Calculated properties

## Ca4SiN4 [No. 14], Li-on-Ca substitution, reduced coordinates (0.35, 0.65, 0.23), position 4e
r2SCAN with HSE06 band edges results
acceptor ionization energy (0/1-): 0.71 eV
(0/1-) CTL below the CBM: 1.75 eV

## EuMg(CO3)2 [No. 148]
r2SCAN results
E_above_hull: 13 meV/atom
cohesive energy per atom: 5.91 eV/atom
ρ_calc: 4.30 g/cm³

## Cmcm Pd3Te2(010)/P4/mmm FePt(001) interface
r2SCAN+rVV10 results
work of separation W_sep: 3.29 J/m2
d_min (film–substrate): 2.69 Å
contact potential: 0.40 eV

## C2H8N2S2Zn2 [No. 61]
HSE06 results
theoretical minimum vertical gap between the valence and conduction bands: 4.50 eV
theoretical E_g^SOC: 4.49 eV